Computed values

* ScHS (P-6m2, no. 187): HSE theoretical Eg 1.71 eV
* PtIr2Rh5 (I4/mmm, no. 139): r²SCAN plasma frequency ωp 7.79 eV, vF,rms 5.46 ×10⁵ m/s, ρ0λ product 4.74 ×10⁻¹⁶ Ω m², lowest Drude plasma frequency 7.18 eV, Drude plasma energy (maximum over directions) 8.08 eV, electrical resistivity times electron mean free path (ρ·λ) for transport along the best axis 4.42 ×10⁻¹⁶ Ω m²
* InSe (I4/mcm, no. 140): r²SCAN+rVV10 electric field gradient Vzz at Se -16.9 ×10²¹ V/m², η of the EFG at Se 0.42
* ordered BaHf0.125Ti0.875O3 (I4mm, no. 107): HSE mean atomic volume 13.1 Å3/atom
* FeBAs2O6 (C2/c, no. 15): HSE theoretical Eg 3.17 eV
* Be2Pr2GeO7 (P-42_1m, no. 113), (100) facet, outermost layer O, subsurface Pr, from the bulk band edges: r²SCAN (remark: 4f levels left out) valence band maximum below the vacuum level 5.79 eV
* amorphous HfSiO4, Re on Hf's site, mean over sites: HSE (remark: this method missed its lab check; a learned potential made the glass) +1 → 0 charge transition level above the valence band top, atoms fixed in the relaxed structure of charge state +1 4.57 eV, unrelaxed charge transition level, energy below E_CBM, +1 → 0 in the +1 geometry 1.36 eV, 0 → +1 charge transition level above the valence band top, atoms fixed in the relaxed structure of charge state 0 1.36 eV, unrelaxed charge transition level, energy below E_CBM, 0 → +1 in the 0 geometry 4.58 eV, 0 → -1 charge transition level above the valence band top, atoms fixed in the relaxed structure of charge state 0 5.54 eV, unrelaxed charge transition level, energy below E_CBM, 0 → -1 in the 0 geometry 0.40 eV
* samsonite (MnAg4Sb2S6): r²SCAN avg. spin mag. moment per Mn (own + induced) 5 Bohr magnetons
* ZnCa4 (I4/mmm, no. 139): r²SCAN ε″ (interband, 3 eV) 2.8, ε″ (interband, 5 eV) 2.9
* Y3Ga9Al2 (Immm): r²SCAN ΔHf -0.47 eV per atom
* YSr2AsO6 (R-3, no. 148): r²SCAN formation energy relative to the convex hull 60 meV per atom, cohesive energy (E_coh) 5.61 eV per atom, ρ_calc 5.59 g/cm³
* cubic perovskite NbBaO3: r²SCAN ΔHf -3.12 eV per atom
* wurtzite AlN (P63mc), Ca on Al's site next to Ca on Al's site: HSE (remark: another spin is within 0.1 eV) total magnetisation (charge state +2) 2 Bohr magnetons, total magnetisation (charge state +1) 3 Bohr magnetons
* AgCuSb2O4 (Pmn2_1, no. 31): optB88-vdW (remark: doubtful: it includes the strain energy of another functional's geometry) ΔHf -0.94 eV per atom
* Zn3Au2Y (P6/mmm, no. 191), (20-21) facet: r²SCAN surface energy γ 1.27 J/m^2
* Ba2Nd2Cu2Ti2O11 (P4/mmm): r²SCAN bulk elastic modulus 147 GPa